Simulation summary

| compound | symmetry | functional | result |
|---|---|---|---|
| La2Pd5Pt5 | Pmmm | DFT (r2SCAN) | energy above the convex hull 0.0 meV/atom; cohesion energy 5.48 eV atom⁻¹; Fermi-level density of states 0.74 per eV per atom; bare electronic specific heat coefficient γ 21.0 mJ/(mol K²); volumetric mass density 13.36 g/cm3; spin-orbit-corrected formation energy per atom -0.735 eV atom⁻¹ |
| monoclinic NaAg$_{2}$TcBr$_{8}$ | P2/m | r2SCAN+rVV10 | energy above the convex hull 11 meV/atom; cohesion energy 2.85 eV atom⁻¹; Fermi-level density of states 0.26 per eV per atom; bare electronic specific heat coefficient γ 7.2 mJ/(mol K²); volumetric mass density 4.94 g/cm3 |
| rhombohedral Sr$_{2}$CaPt$_{7}$Si$_{2}$ | R$\bar{3}$m | DFT (r2SCAN) | energy above the convex hull 10 meV/atom; cohesion energy 5.56 eV atom⁻¹; Fermi-level density of states 0.33 per eV per atom; bare electronic specific heat coefficient γ 9.4 mJ/(mol K²); volumetric mass density 12.12 g/cm3; spin-orbit-corrected formation energy per atom -0.965 eV atom⁻¹ |
| tetragonal Ni$_{7}$Ge$_{2}$Si | I4/mmm | DFT (r2SCAN) | energy above the convex hull 90 meV/atom; cohesion energy 4.75 eV atom⁻¹; Fermi-level density of states 0.44 per eV per atom; bare electronic specific heat coefficient γ 10.3 mJ/(mol K²); volumetric mass density 8.06 g/cm3 |
| VNi2P3 | Pmc21 | DFT (r2SCAN) | energy above the convex hull 44 meV/atom; cohesion energy 4.62 eV atom⁻¹; Fermi-level density of states 0.44 per eV per atom; bare electronic specific heat coefficient γ 6.24 mJ/(mol K²); volumetric mass density 5.94 g/cm3 |
| tetragonal SrIrAl | P4/nmm | DFT (r2SCAN) | energy above the convex hull 33 meV/atom; cohesion energy 4.83 eV atom⁻¹; Fermi-level density of states 0.36 per eV per atom; bare electronic specific heat coefficient γ 2.55 mJ/(mol K²); volumetric mass density 7.51 g/cm3; spin-orbit-corrected formation energy per atom -0.636 eV atom⁻¹ |
| tetragonal Ba$_{2}$CuH$_{5}$ | I4mm | DFT (r2SCAN) | energy above the convex hull 63 meV/atom; cohesion energy 2.90 eV atom⁻¹; Fermi-level density of states 0.03 per eV per atom; bare electronic specific heat coefficient γ 0.56 mJ/(mol K²); volumetric mass density 4.58 g/cm3 |
| Ba8SrAu6 | R-3 | r2SCAN+rVV10 | energy above the convex hull 53 meV/atom; cohesion energy 3.42 eV atom⁻¹; Fermi-level density of states 0.56 per eV per atom; bare electronic specific heat coefficient γ 19.8 mJ/(mol K²); volumetric mass density 6.17 g/cm3; spin-orbit-corrected formation energy per atom -0.571 eV atom⁻¹ |
| cubic YMgCuGa | F$\bar{4}$3m | DFT (r2SCAN) | energy above the convex hull 87 meV/atom; cohesion energy 3.52 eV atom⁻¹; Fermi-level density of states 0.31 per eV per atom; bare electronic specific heat coefficient γ 2.96 mJ/(mol K²); volumetric mass density 5.38 g/cm3 |
| CeIrSi | P213 | DFT (r2SCAN) | energy above the convex hull 0.0 meV/atom; cohesion energy 6.30 eV atom⁻¹; Fermi-level density of states 0.56 per eV per atom; bare electronic specific heat coefficient γ 3.96 mJ/(mol K²); volumetric mass density 9.38 g/cm3 |
| MnCuZn2 | Fm-3m | DFT (r2SCAN) | energy above the convex hull 28 meV/atom; cohesion energy 2.61 eV atom⁻¹; Fermi-level density of states 0.34 per eV per atom; bare electronic specific heat coefficient γ 3.16 mJ/(mol K²); volumetric mass density 7.81 g/cm3 |
| Ca4MgN | Cmcm | r2SCAN+rVV10 | energy above the convex hull 37 meV/atom; cohesion energy 3.04 eV atom⁻¹; Fermi-level density of states 0.43 per eV per atom; bare electronic specific heat coefficient γ 6.06 mJ/(mol K²); volumetric mass density 1.95 g/cm3 |
| tetragonal Sr$_{2}$Rh$_{4}$BiAs$_{3}$ | P$\bar{4}$m2 | DFT (r2SCAN) | energy above the convex hull 110 meV/atom; cohesion energy 4.33 eV atom⁻¹; Fermi-level density of states 0.53 per eV per atom; bare electronic specific heat coefficient γ 12.6 mJ/(mol K²); volumetric mass density 8.47 g/cm3; spin-orbit-corrected formation energy per atom -0.687 eV atom⁻¹ |
| rhombohedral Rb$_{2}$Cu$_{3}$MgF$_{12}$ | R$\bar{3}$m | DFT (r2SCAN) | energy above the convex hull 0.0 meV/atom; cohesion energy 3.85 eV atom⁻¹; Fermi-level density of states 0.25 per eV per atom; bare electronic specific heat coefficient γ 10.4 mJ/(mol K²); volumetric mass density 3.94 g/cm3 |
| monoclinic BaFe(PO$_{4}$)$_{2}$ | C2/m | r2SCAN+U | energy above the convex hull 57 meV/atom; Fermi-level density of states 0.24 per eV per atom; bare electronic specific heat coefficient γ 6.8 mJ/(mol K²); volumetric mass density 3.93 g/cm3 |
| Nb3PN | Cmcm | DFT (r2SCAN) | energy above the convex hull 48 meV/atom; cohesion energy 6.54 eV atom⁻¹; Fermi-level density of states 0.42 per eV per atom; bare electronic specific heat coefficient γ 4.90 mJ/(mol K²); volumetric mass density 7.79 g/cm3 |
| orthorhombic YPdGa | Pnma | DFT (r2SCAN) | energy above the convex hull 0.0 meV/atom; cohesion energy 4.63 eV atom⁻¹; Fermi-level density of states 0.56 per eV per atom; bare electronic specific heat coefficient γ 3.93 mJ/(mol K²); volumetric mass density 7.49 g/cm3 |
| orthorhombic ScZr$_{2}$Sn | Cmcm | DFT (r2SCAN) | energy above the convex hull 10 meV/atom; cohesion energy 5.13 eV atom⁻¹; Fermi-level density of states 0.43 per eV per atom; bare electronic specific heat coefficient γ 4.08 mJ/(mol K²); volumetric mass density 6.03 g/cm3; spin-orbit-corrected formation energy per atom -0.461 eV atom⁻¹ |
| SnTe2 | Pbca | r2SCAN+rVV10 | energy above the convex hull 91 meV/atom; cohesion energy 2.93 eV atom⁻¹; Fermi-level density of states 0.17 per eV per atom; bare electronic specific heat coefficient γ 1.17 mJ/(mol K²); volumetric mass density 5.78 g/cm3; spin-orbit-corrected formation energy per atom -0.099 eV atom⁻¹ |
| orthorhombic ScZn$_{2}$Al | Cmcm | DFT (r2SCAN) | energy above the convex hull 46 meV/atom; cohesion energy 3.00 eV atom⁻¹; Fermi-level density of states 0.40 per eV per atom; bare electronic specific heat coefficient γ 3.72 mJ/(mol K²); volumetric mass density 5.13 g/cm3 |
| orthorhombic CaY$_{2}$Ag$_{3}$In$_{3}$ | Amm2 | DFT (r2SCAN) | energy above the convex hull 10 meV/atom; cohesion energy 3.39 eV atom⁻¹; Fermi-level density of states 0.48 per eV per atom; bare electronic specific heat coefficient γ 10.26 mJ/(mol K²); volumetric mass density 6.99 g/cm3 |
| hexagonal LaPdTe | P$\bar{6}$m2 | r2SCAN+rVV10 | energy above the convex hull 119 meV/atom; cohesion energy 5.02 eV atom⁻¹; Fermi-level density of states 0.85 per eV per atom; bare electronic specific heat coefficient γ 6.00 mJ/(mol K²); volumetric mass density 8.20 g/cm3; spin-orbit-corrected formation energy per atom -1.283 eV atom⁻¹ |
| CaAg2 | Fd-3m | DFT (r2SCAN) | energy above the convex hull 34 meV/atom; cohesion energy 2.85 eV atom⁻¹; Fermi-level density of states 0.53 per eV per atom; bare electronic specific heat coefficient γ 3.72 mJ/(mol K²); volumetric mass density 6.40 g/cm3 |
| tetragonal Ni$_{3}$Pt$_{12}$Zn | P4/mmm | DFT (r2SCAN) | energy above the convex hull 15 meV/atom; cohesion energy 5.38 eV atom⁻¹; Fermi-level density of states 1.18 per eV per atom; bare electronic specific heat coefficient γ 44.6 mJ/(mol K²); volumetric mass density 18.61 g/cm3; spin-orbit-corrected formation energy per atom -0.144 eV atom⁻¹ |